Simulation summary

Within r²SCAN, Y2Fe3Si (P6_3/mmc) is found to have a maximum spin moment within an atomic sphere of 2.56 μB and an energy difference E_non-AM − EAM between the most stable non-altermagnetic and altermagnetic orders of -302 meV per magnetic atom.